Computed values

NaS (Pm-3m)
functional: GGA-PBE
unit-cell volume: 39.37 Å³
number of atoms in the cell: 2